Computed values

Cd6Se5S in #157 by GGA-PBEsol -> conventional cell volume 330.3 Å³, number of formula units Z 1
BaAuAgSnGe in #5 by GGA-PBEsol -> volume of the conventional unit cell (10 atoms) 239.5 Å³
W3Cr2MoN6 in #146 by GGA-PBEsol -> unit-cell volume (hexagonal axes) 334.9 Å³, number of atoms in the cell 36
S12A7 in #82 by r2SCAN+rVV10 -> cell volume V (118 atoms) 1854 Å³
Li2CdGeO4 in Pc by SCAN -> cell volume V (Z = 2) 188.5 Å³, volume per atom 11.78 Å³
Ag2CuPS4 in I-4 by PET-OMAD-S+D3(BJ) (machine-learned potential) -> cell volume 297.2 Å³, number of atoms in the cell 16
Co2TaAl in #194 by r²SCAN -> unit-cell volume (Z = 2) 108.2 Å³
HfZr2N3 in #139 by MACE-MPA-0 (machine-learned potential) -> unit cell volume (12 atoms) 144.7 Å³
BaZn2AgGa in I4mm by r2SCAN+D3(BJ) -> unit-cell volume 220.8 Å³, number of atoms in the cell 10
Y4Au3Li in #123 by r2SCAN+SOC -> unit cell volume 189.0 Å³, number of atoms in the cell 8
EuReB4 in #65 by r²SCAN -> volume of the unit cell 256.3 Å³, number of atoms in the cell 24
La2SnBr2 in #166 by rVV10 -> unit-cell volume (hexagonal axes) 540.1 Å³, number of atoms in the cell 15, volume per atom 36.00 Å³
FeRuNi2 in #225 by MACE-MPA-0 (machine-learned potential) (remark: not the ground state) -> cell volume 197.8 Å³, number of formula units Z 4
rock salt tungsten mononitride by GGA-PBEsol -> unit cell volume (8 atoms) 80.09 Å³, volume per atom 10.01 Å³
Pb2Sn2SeTe3 in #166 by GGA-PBEsol -> conventional cell volume (hexagonal axes) 742.1 Å³, number of formula units Z 3
HfZr2O in #65 by r²SCAN -> unit cell volume (8 atoms) 139.9 Å³